Formula	Space group	Functional	Remark	Total spin moment [μB per formula unit]
β″-Al3Mg	-	r2SCAN meta-GGA	-	0.00
Mn4CuGaC2	P-6m2	DFT (PBEsol)	other calculations of this phase find no net moment	7.83
UVMoO6	Cm	HSE06 hybrid DFT	another spin order may be lower	5.00
Co2PtTi	P4/mmm, no. 123	WC	-	1.76
MnNbGaC	P-6m2	DFT (PBEsol)	another spin order may be lower	0.84
Eu3Mg	Immm, no. 71	r2SCAN meta-GGA	-	23.7
AlIr2O6	P321	r2SCAN meta-GGA	the magnetic order is undecided	0.00
Co2Ru3W	P-6m2, no. 187	DFT (PBEsol)	another spin order may be lower	2.27
Co6PtGe4	P3m1	vdW-DF2	another spin order may be lower	3.67
CsHfN4Re	P-3, no. 147	r2SCAN+rVV10	-	0.00
InPd4RhSe	P4/mmm, no. 123	DFT (PBEsol)	-	0.00
CoAg2Al	P3m1	LDA (VWN)	doubtful; another spin order may be lower	0.92
LaOSn	P4/nmm, no. 129	r2SCAN+rVV10	-	0.00
Li2PPd	R3m, no. 160	r2SCAN meta-GGA	-	0.00
Cu2Fe3O8Sb	R-3m, no. 166	r2SCAN meta-GGA	-	0.00
CsErS2	R-3m, no. 166	r2SCAN0	other calculations of this phase find no net moment	3.0